{"compound": "C13H14N4S", "space_group": "No. 7", "method": "r²SCAN+rVV10", "heat of formation [eV atom⁻¹]": -0.03}
{"compound": "Tl3YU2Se6", "space_group": "C2/m", "method": "r²SCAN+rVV10", "heat of formation [eV atom⁻¹]": -1.33}